DFT results

CaSe2 (I4/mcm, no. 140) | GGA-PBEsol | volume per atom 23.7 A^3/atom
Cs4Cu10Au5 (P4/n, no. 85) | r²SCAN | volume per atom 23.3 A^3/atom
Ir3BSb (P1, no. 1) | r²SCAN+rVV10 | volume per atom 15.5 A^3/atom
Cs2MgGe4 (F-43m, no. 216) | r²SCAN | volume per atom 32.2 A^3/atom
HfPdAs (I4/mmm) | r²SCAN | volume per atom 17.1 A^3/atom
Ir2Si (Fm-3m) | LDA | volume per atom 14.3 A^3/atom
NaLi2BiBr6 (R-3), +2.25% biaxial strain in the (0001) plane | PBEsol+D3 | volume per atom 27.5 A^3/atom
ZnRhF6 (R-3, no. 148) | GGA-PBEsol | volume per atom 12.2 A^3/atom